DFT results

Crystal; Space group; Method; Remark; Result
Ti2Pt2SeS3Te4; P1, No. 1; rev-vdW-DF2; doubtful: it relaxed to a cell whose proportions differ from the given one's by over 8%; "unit cell volume 271.3 Å³; number of formula units Z 1"
SiSn; P4_122, No. 91; DFT-HSE06; -; "volume of the conventional unit cell 214.6 Å³; number of formula units Z 4"
Hf5Sn3; P6_3/mcm, No. 193; B3LYP; -; volume of the unit cell (Z = 2) 359.8 Å³
CeOsIr; Imma, No. 74; DFT-r2SCAN; -; unit-cell volume (12 atoms) 218.9 Å³
SrAlBr6; Fm-3m, No. 225; AM05; -; "unit cell volume (Z = 4) 1296 Å³; volume per atom 40.50 Å³"
Zr2BeSiSb2; P-4m2, No. 115; DFT-r2SCAN; -; "cell volume V 122.2 Å³; number of formula units Z 1"
LiCoGaH5; P4/nmm, No. 129; DFT-PBE; -; "conventional cell volume 116.5 Å³; number of formula units Z 2"
GeSi2O6; C2/c, No. 15; rigid-ion Morse (force field); -; "unit cell volume (36 atoms) 395.9 Å³; volume per atom 11.00 Å³"
CoAgSn2; Pmn2_1, No. 31; DFT-r2SCAN; -; "unit cell volume 156.9 Å³; number of atoms in the cell 8; volume per atom 19.61 Å³"
TaNb5W4Al2; I4mm, No. 107; PET-OMat-S (machine-learned potential); -; "unit cell volume (24 atoms) 411.5 Å³; volume per atom 17.15 Å³"
FeOCl-type titanium nitride iodide; -; DFT-r2SCAN; -; "volume of the unit cell (Z = 2) 130.0 Å³; volume per atom 21.67 Å³"
CuAl; Pm-3m, No. 221; PET-OMat-S (machine-learned potential); -; volume of the conventional unit cell (Z = 1) 26.36 Å³
In2AlAs2Sb; Cm, No. 8; DFT-r2SCAN; -; volume of the conventional unit cell (Z = 2) 341.8 Å³
Mg3ZnO4; P-43m, No. 215; DFT-r2SCAN; -; "cell volume V 94.53 Å³; number of formula units Z 1; volume per atom 11.82 Å³"
TlO3Cl; R3m; DFT-PBEsol; -; "volume of the unit cell (hexagonal axes, Z = 3) 252.2 Å³; volume per atom 16.81 Å³"
Cs4PtSn9; P6_3mc, No. 186; r2SCAN+rVV10; -; "volume of the unit cell 1359 Å³; number of atoms in the cell 28"
Hf2ReS3Se3; Cm; HSE06+D3(BJ); -; unit cell volume (Z = 2) 366.6 Å³
Li2Al2GeTe6; C2, No. 5; r2SCAN+rVV10; -; "unit cell volume 1347 Å³; number of atoms in the cell 44"
La2IrAu; P2_1/m, No. 11; DFT-r2SCAN; -; "cell volume (8 atoms) 208.6 Å³; volume per atom 26.07 Å³"
Ag4PtCu3; C2/m, No. 12; DFT-r2SCAN; -; "volume of the unit cell 240.0 Å³; number of atoms in the cell 16"
chalcopyrite BeGeP2; -; r2SCANh; -; "unit cell volume (16 atoms) 278.4 Å³; volume per atom 17.40 Å³"
KC4N3; P-1; DFT-r2SCAN; -; unit cell volume (16 atoms) 286.0 Å³
In2Al2GaAs4Sb; Imm2, No. 44; DFT-r2SCAN; -; unit-cell volume (20 atoms) 523.8 Å³
zinc blende mercury telluride; -; SG4; -; "volume of the unit cell (Z = 4) 276.5 Å³; volume per atom 34.56 Å³"
KCaBiF6; P-6, No. 174; DFT-HSE06; -; unit-cell volume (Z = 1) 126.5 Å³
TaN; P-62m; DFT-PBE; -; "unit cell volume 69.28 Å³; number of formula units Z 3"
LaYSbAs; R3m, No. 160; PET-OMAD-S (machine-learned potential); -; "cell volume (hexagonal axes) 344.8 Å³; number of atoms in the cell 12; volume per atom 28.74 Å³"
TaNb2WP4; Pmm2, No. 25; DFT-r2SCAN; -; "unit cell volume (Z = 1) 123.8 Å³; volume per atom 15.48 Å³"
Sc3TlO; Pm-3m; r2SCAN+rVV10; -; "cell volume (5 atoms) 86.30 Å³; volume per atom 17.26 Å³"
Hf2Zr2SnS10; C2/m, No. 12; r2SCAN+D3(BJ); -; "cell volume V 682.2 Å³; number of formula units Z 2; volume per atom 22.74 Å³"
Na2Li2NpO4; C2/m, No. 12; r2SCAN+U; -; "unit cell volume 240.1 Å³; number of formula units Z 2"
SbBN2; P3m1, No. 156; DFT-PBE; -; "unit cell volume (Z = 1) 44.74 Å³; volume per atom 11.18 Å³"